Simulation summary

Task: estimate the PBE0 result for MnLiPO<sub>4</sub> (space group Pnma).
Answer: cell volume (Z = 4) 301.8 Å³

Q: What does r2SCAN0 give for RbAuCl4 (space group C2/c)?
A: The cell volume is 713.5 Å³ and the number of formula units Z is 4.

Q: What does r2SCAN give for Mg2Sn3O8 (space group R-3m)?
A: The cell volume (hexagonal axes, 78 atoms) is 936.8 Å³ and the volume per atom is 12.01 Å³.

Q: What does r2SCAN give for Cu<sub>3</sub>TeS<sub>3</sub>Cl (space group R3m)?
A: The cell volume (hexagonal axes) is 480.4 Å³ and the number of atoms in the cell is 24.

Task: estimate the r2SCAN result for Pt<sub>5</sub>Ir<sub>2</sub>Ge<sub>3</sub>Si<sub>5</sub> (space group R3m).
Answer: cell volume (hexagonal axes) 772.9 Å³ and number of atoms in the cell 45

Q: What does r2SCAN give for U$_2$RhSi$_3$ (space group P6/mmm)?
A: The cell volume is 232.4 Å³, the number of atoms in the cell is 12 and the volume per atom is 19.37 Å³.

Q: What does MACE-MPA-0 (machine-learned potential) give for SnFeCu<sub>2</sub>S<sub>4</sub> (space group Fmm2)?
A: The cell volume (32 atoms) is 644.0 Å³.

Q: What does HSE12 give for Pd<sub>5</sub>VAs (space group P4/mmm) (remark: doubtful: the cell isn't fully relaxed)?
A: The cell volume is 108.0 Å³, the number of formula units Z is 1 and the volume per atom is 15.42 Å³.

Q: What does r2SCAN give for Sc3Ir2Ga3 (space group P-62m)?
A: The cell volume is 142.6 Å³ and the number of atoms in the cell is 8.

Q: What does r2SCAN give for PdTi<sub>4</sub>Hf<sub>2</sub>Sb (space group Pm)?
A: The cell volume (8 atoms) is 144.8 Å³.

Task: estimate the r2SCAN+rVV10 result for Ta2Se3S6 (space group P-1).
Answer: cell volume 560.8 Å³, number of atoms in the cell 22 and volume per atom 25.49 Å³

Q: What does r2SCAN give for AlBe<sub>4</sub>Co (space group F-43m)?
A: The cell volume is 209.0 Å³ and the number of formula units Z is 4.

Q: What does PET-OMat-S (machine-learned potential) give for HfSb (space group Cmcm)?
A: The cell volume (24 atoms) is 556.0 Å³.

Task: estimate the WC result for Al<sub>2</sub>Y (space group Fd-3m).
Answer: cell volume 476.3 Å³ and number of formula units Z 8

Task: estimate the r2SCAN result for Sc2Cr4In3C3 (space group C2/c).
Answer: cell volume 702.2 Å³ and number of formula units Z 4

Q: What does PBEsol give for rutile HfO<sub>2</sub> (space group P4<sub>2</sub>/mnm)?
A: The cell volume is 75.28 Å³ and the number of atoms in the cell is 6.